According to derived from r²SCAN and from the RPA on formation and cohesion (on r²SCAN's orbitals), orthorhombic CaFeOSe (#36) has a shift in formation energy E_f on going from DFT to RPA of -0.006 eV per atom.